Calculated properties

1. monoclinic La$_2$NSeF (space group C2/m, No. 12): r²SCAN with spin–orbit coupling valence spin splitting 0.00 meV, valence spin splitting coefficient α 0.00 eV Å, conduction spin splitting 0.00 meV, conduction spin splitting coefficient α 0.00 eV Å
2. rhombohedral CoPtO$_3$ (space group R-3, No. 148): r²SCAN+U calculated least direct gap 2.13 eV
3. tetragonal BaPt$_2$S$_3$ (space group P4$_1$2$_1$2, No. 92): r2SCAN mean phonon frequency (Ba) 66 cm-1, mean phonon frequency (Pt) 126 cm-1, mean phonon frequency (S) 294 cm-1
4. InZr4S8 (space group R-3m): r²SCAN+rVV10 field gradient Vzz (In) -2.97 ×10²¹ V/m², field gradient's asymmetry (In) 0.00, quadrupole coupling size (In) 55.4 MHz, highest NQR line (In) 9.23 MHz